Computed values

Crystal & Space group & Theory & Spectral width of the indefinite-permittivity range [eV] & Average interband ε₂ between 800 and 2500 nm \\
\hline
Fe$_{3}$Sn$_{2}$Ge & P6/mmm & r2SCAN & 0.00 & 41 \\
KNi2P2 & C2/m & r2SCAN & 0.56 & 8.8 \\
Ca$_{2}$La$_{2}$Ru & P4/mmm & r2SCAN & 0.00 & 32 \\
SbTe3 & C2/m & r²SCAN+rVV10 & 0.00 & 37 \\
CaScIr & P4/nmm & r2SCAN & 0.00 & 36 \\
YMg$_{11}$Ag & C2/m & r2SCAN & 0.00 & 55 \\
Cu$_{2}$PtGa & P4/mmm & r2SCAN & 0.00 & 29 \\
La$_{5}$AuIn$_{2}$ & Pbam & r2SCAN & 0.00 & 43 \\
TlCu$_{4}$Se$_{3}$ & P4/mmm & r2SCAN & 0.00 & 4.8 \\
MgHf & Pmmn & r2SCAN & 0.00 & 48 \\
Pt$_{3}$Cu$_{3}$Ga$_{2}$ & Pmmm & r2SCAN & 0.00 & 46 \\
Ca2BiF2 & I4/mmm & r2SCAN & 2.29 & 0.17 \\
Y$_{3}$Mg$_{3}$RhZn$_{2}$ & P$\bar{6}$2m & r2SCAN & 0.00 & 34 \\
Rh$_{3}$Ga$_{2}$Al$_{2}$ & R$\bar{3}$m & r2SCAN & 0.00 & 24 \\
La2AgAuZn4 & Amm2 & r2SCAN & 0.00 & 42 \\
Ca$_{6}$Pd$_{5}$Ag & Cmmm & r2SCAN & 0.00 & 39 \\